Formula  Space group  Functional  Volume of the conventional unit cell [Å³]  Number of atoms in the cell
orthorhombic MgGeP2  Pna21, #33  vdW-DF-cx  363.5  16
monoclinic MgV2Se4  C2/m, #12  PET-OMat-S (machine-learned potential)  273.7  14